Computed values

Q: What does r²SCAN give for V5As4 (I4/m, #87)?
A: The magnetic moment per atom is 0.00 μB per atom.

Q: What does HSE06 give for CsCuTc2O8 (P-3, #147)?
A: The calculated band gap is 1.84 eV.

Task: estimate the r²SCAN result for BaHg4F12 (Im-3m).
Answer: Ba 5p PDOS per atom integrated over occupied states 6.0, occupied Ba 5p band center relative to the Fermi level -9.81 eV, Hg 5d PDOS per atom integrated over occupied states 9.7, occupied Hg 5d band center relative to the Fermi level -4.67 eV, F 2p PDOS per atom integrated over occupied states 5.7 and occupied F 2p band center relative to the Fermi level -2.71 eV

Task: estimate the r2SCAN+rVV10 result for Ag2TcI6 (R-3, #148).
Answer: maximum spin moment within an atomic sphere 2.24 Bohr magnetons

Task: estimate the r²SCAN result for Pt4CuZn5 (P4/mmm, #123).
Answer: spectral reflectance R(λ) at 450 nm 52 %, spectral reflectance R(λ) at 550 nm 62 %, spectral reflectance R(λ) at 633 nm 66 % and spectral reflectance R(λ) at 650 nm 67 %

Q: What does r²SCAN give for Fe2NiCuN (P4/mmm)?
A: The Vzz at the Cu nucleus is 1.18 ×10²¹ V/m², the EFG asymmetry parameter η at the Cu site is 0.42, the magnitude of e²qQ/h at the Cu site is 6.30 MHz, the max. NQR freq. (Cu) is 3.24 MHz, the Vzz at the N nucleus is 1.07 ×10²¹ V/m² and the EFG asymmetry parameter η at the N site is 0.66.

Task: estimate the GW (G₀W₀@r2SCAN) result for ordered Rb0.5Li0.5Cl (P4/nmm, #129).
Answer: calculated width of the largest electronic gap close to EF 7.681 eV and calculated E_gap (HOMO-LUMO) 7.681 eV

Task: estimate the r²SCAN result for Be3Sc2Hf3O12 (Ia-3d, #230).
Answer: formation energy from the elements -3.44 eV per atom

Task: estimate the HSE06 result for Ca6Pb2NH (Fm-3m).
Answer: calculated band gap 1.04 eV

Task: estimate the r2SCAN+U result for Mn3Ti3Sn2O16 (Cm, #8).
Answer: bulk-to-shear modulus ratio 2.09, longitudinal acoustic velocity 6.83 km/s, shear wave velocity 3.69 km/s, average elastic wave velocity vm 4.12 km/s, characteristic Debye temperature Θ 544 K and minimum phonon thermal conductivity 1.6 W/(m·K)

Q: What does r2SCAN+rVV10 give for K3AuI2 (Immm, #71)?
A: The me* (DOS) is 5.7 mₑ, the conduction-band effective DOS at 300 K is 3.4e+20 cm⁻³, the energy separation between the two lowest conduction bands is 0.73 eV, the hole effective mass mh* is 7.3 mₑ, the effective hole mass for density of states calculations is 10 mₑ and the Nv at 300 K is 8.3e+20 cm⁻³.

Q: What does mTASK give for neutral H_i in CsCuF3 (I4/mcm, #140) (30 atoms per supercell)?
A: The DOS near EF (about ±0.4 eV) is 0.256 states/eV per atom.